crystal; space group; method; result
triclinic Cs2NaOsO6; P1, #1; DFT (r2SCAN); "conventional cell volume 351.0 Å³; number of atoms in the cell 20"
monoclinic KLiMgS2; C2/m, #12; DFT (r2SCAN); unit cell volume (20 atoms) 473.6 Å³
B3 zinc monoxide; -; DFT (PBEsol); "conventional cell volume (Z = 4) 94.73 Å³; volume per atom 11.84 Å³"
tetragonal MgInAlS4; I-4, #82; r²SCAN+rVV10; "unit cell volume 330.8 Å³; number of formula units Z 2"
monoclinic Cd5ZnSe6; C2/m, #12; DFT (PBE); unit cell volume (Z = 2) 571.8 Å³
orthorhombic LiAlZr2O6; Pmm2, #25; DFT (PBEsol); "cell volume V (10 atoms) 127.7 Å³; volume per atom 12.77 Å³"
cubic MnRh7; Fm-3m, #225; DFT (r2SCAN); unit cell volume (Z = 4) 439.3 Å³
BiSbTe; Pnma; PET-MAD-S 1.6 (machine-learned potential); volume of the unit cell (Z = 4) 412.0 Å³